BiPtSe (P3m1) was studied in r2SCAN, where its electronic DOS at the Fermi energy equals 0.49 per eV per atom.
An Al_Hf center in BaHfF₆ (Cmme) was studied in r2SCAN with HSE06 band edges (remark: further charges may be stable), where its zero-phonon energy for electron capture at a centre of charge 0 equals 6.17 eV, its reorganization energy for electron capture by the q = 0 defect equals 2.95 eV, its mean phonon energy ħω for electron capture at q = 0 equals 26 meV, its lower limit of the Huang-Rhys parameter for electron capture at q = 0 equals 111.8, its classical nonradiative multiphonon (NMP) barrier for electron capture in charge state 0 equals 0.88 eV and its luminescence band maximum for radiative capture of an electron by the defect with charge 0 equals 3.23 eV.